antifluorite Be<sub>2</sub>C / r2SCAN+rVV10 / unit-cell volume: 81.00 Å³ / number of atoms in the cell: 12 / volume per atom: 6.750 Å³
NiPt<sub>2</sub>Ag<sub>5</sub> (space group Cmmm) / HSE / volume of the unit cell (Z = 2): 259.6 Å³
TiZrC2 (space group P63mc) / PET-OMat-S (machine-learned potential) / cell volume V: 114.9 Å³ / number of formula units Z: 2
TaPt<sub>5</sub> (space group P-62m) / r2SCAN-L / unit cell volume: 95.19 Å³ / number of atoms in the cell: 6
CuAs<sub>2</sub>O<sub>6</sub> (space group C2/c) / r²SCAN / unit cell volume (36 atoms): 459.0 Å³ / volume per atom: 12.75 Å³
Ca<sub>2</sub>IrN (space group Cmcm) / LDA / unit-cell volume (Z = 4): 285.0 Å³ / volume per atom: 17.81 Å³
In<sub>4</sub>GaAlP<sub>6</sub> (space group Cm) / GGA-PBE / unit-cell volume: 590.4 Å³ / number of atoms in the cell: 24
Ru<sub>2</sub>Ge<sub>3</sub> (space group C2/c) / PET-OMat-S (machine-learned potential) / unit cell volume (20 atoms): 347.3 Å³
TaNbC2 (space group P4/mmm) / r²SCAN / unit-cell volume: 44.72 Å³ / number of formula units Z: 1
GeBi<sub>2</sub>Se<sub>2</sub>Te<sub>2</sub> (space group R-3m) / LDA / volume of the conventional unit cell (hexagonal axes, 21 atoms): 578.6 Å³
Ga₂ZnSTeSe₂ (space group P1) / PBEsol+D3(BJ) / unit cell volume (7 atoms): 162.4 Å³
C<sub>13</sub>H<sub>10</sub>NO<sub>2</sub>P (space group C2) / r2SCAN+rVV10 / volume of the conventional unit cell (Z = 4): 1122 Å³ / volume per atom: 10.39 Å³